First-principles data

crystal, space group, theory, result
TaNb2, Fd-3m, GGA-PBEsol, unit cell volume (24 atoms) 434.4 Å³
2H-CuAlO2, No. 194, PBEsol+D3(BJ), cell volume (Z = 2) 78.63 Å³
monoclinic Ti35N36, No. 10, r²SCAN, unit cell volume (71 atoms) 679.5 Å³
In3Al3As2Sb4, P3m1, optB86b-vdW, unit cell volume 364.3 Å³; number of formula units Z 1; volume per atom 30.36 Å³
rhombohedral Mo2AsTe4, No. 166, r2SCAN+rVV10, unit cell volume (hexagonal axes) 1077 Å³; number of atoms in the cell 42
L12 Pt3Sn, -, GGA-PBEsol, volume of the unit cell (4 atoms) 64.31 Å³
orthorhombic La2Rh4Zn5In, No. 65, GGA-PBEsol, unit cell volume (Z = 2) 425.3 Å³
orthorhombic Pb3ZrSn2O9, No. 38, GGA-PBE, volume of the conventional unit cell (Z = 2) 445.7 Å³
tetragonal Fe6CoSi, No. 123, r²SCAN, unit cell volume 91.28 Å³; number of formula units Z 1; volume per atom 11.41 Å³
tetragonal Ta2CoNi5Al4, No. 139, MACE-MPA-0 (machine-learned potential), volume of the unit cell 304.5 Å³; number of atoms in the cell 24; volume per atom 12.69 Å³
orthorhombic HgSe, No. 62, PET-OMat-S+D3(BJ) (machine-learned potential), unit cell volume 219.8 Å³; number of atoms in the cell 8
tetragonal Ta2NbW5, No. 115, rev-vdW-DF2, cell volume V 132.3 Å³; number of formula units Z 1
cubic Ir7Cu, No. 225, r²SCAN, unit cell volume 447.4 Å³; number of atoms in the cell 32
Ta, Fm-3m, EAM (force field), cell volume V (4 atoms) 70.97 Å³; volume per atom 17.74 Å³
LuSbO4, C2/c, r2SCAN+rVV10, volume of the unit cell 282.2 Å³; number of formula units Z 4
Gd2Mn2C3, C2/m, r²SCAN, unit cell volume (14 atoms) 190.7 Å³
MgCd2S2Te, Cm, r²SCAN, volume of the conventional unit cell (Z = 2) 331.0 Å³; volume per atom 27.58 Å³
orthorhombic Sc4As3Te, No. 65, GGA-PBEsol, conventional cell volume 334.5 Å³; number of formula units Z 2; volume per atom 20.91 Å³
rhombohedral TmAg4Zn, No. 160, r²SCAN, unit cell volume (hexagonal axes) 329.2 Å³; number of formula units Z 3
orthorhombic UFe2SiC, No. 63, GGA-PBE, unit cell volume 258.8 Å³; number of formula units Z 4
monoclinic LaBiO2Se, No. 11, MACE-MPA-0 (machine-learned potential), volume of the unit cell (10 atoms) 214.5 Å³
tetragonal Cs2CuAuBr6, No. 139, SOGGA11, unit cell volume (Z = 2) 1069 Å³
trigonal SrAs2O6, No. 162, r2SCAN+rVV10, unit cell volume 111.1 Å³; number of atoms in the cell 9
tetragonal HfAgGe2, No. 129, GGA-PBEsol, unit cell volume (8 atoms) 138.4 Å³
AlB2-type LuB2, No. 191, revPBE, cell volume (3 atoms) 34.05 Å³; volume per atom 11.35 Å³
AlAsO4, P21212, r²SCAN, volume of the unit cell 105.6 Å³; number of formula units Z 2; volume per atom 8.800 Å³
tetragonal CaZn2O3, No. 119, rigid-ion Morse (force field), cell volume V 163.0 Å³; number of atoms in the cell 12
GaSb-I, -, GGA-PBE, unit cell volume (Z = 4) 240.4 Å³; volume per atom 30.05 Å³
monoclinic Ca4Ir3O10, No. 14, r²SCAN, unit-cell volume (Z = 2) 424.3 Å³; volume per atom 12.48 Å³
MgHfNbC, P2/m, MACE-MPA-0 (machine-learned potential), unit-cell volume 137.7 Å³; number of atoms in the cell 8; volume per atom 17.21 Å³
YP, Fm-3m, GGA-PBE, unit-cell volume 181.9 Å³; number of formula units Z 4; volume per atom 22.74 Å³
rhombohedral Be3ZnS3Se, No. 160, r²SCAN, "unit-cell volume (hexagonal axes, Z = 3) 393.8 Å³"